Formula, Symmetry, Theory, Result
YKSe2, R-3m, PBEsol, volume of the conventional unit cell (hexagonal axes) 337.8 Å³; number of atoms in the cell 12; volume per atom 28.15 Å³
Sn4InAu, I-4m2, PBEsol, unit cell volume 300.9 Å³; number of atoms in the cell 12
Zn3Sn2SiP6, C2, r2SCANh, unit cell volume (Z = 2) 507.6 Å³; volume per atom 21.15 Å³
VTaN2, P-6, PET-OMat-S (machine-learned potential), unit cell volume 127.1 Å³; number of atoms in the cell 12; volume per atom 10.59 Å³
Sn2Pd, Pnnm, r2SCAN, cell volume V 136.1 Å³; number of formula units Z 2
MgSnS2, I-42d, r2SCAN, conventional cell volume (16 atoms) 439.1 Å³; volume per atom 27.44 Å³
W3MnC4, P-6m2, PBEsol, unit-cell volume (Z = 1) 77.68 Å³; volume per atom 9.710 Å³
Mg32Si15As, Im-3m, r2SCANh, unit cell volume 2028 Å³; number of formula units Z 2; volume per atom 21.12 Å³
Cd3BeTe2Se2, Cmm2, r2SCAN, volume of the conventional unit cell (Z = 2) 456.3 Å³
stannite ZnCu2SiTe4, I-42m, PBEsol, volume of the unit cell 415.5 Å³; number of formula units Z 2; volume per atom 25.97 Å³
Al3Zn2La, P6/mmm, r2SCAN, unit cell volume 114.1 Å³; number of formula units Z 1
perovskite AlTi3C, -, PET-OMat-S (machine-learned potential), unit cell volume 72.97 Å³; number of atoms in the cell 5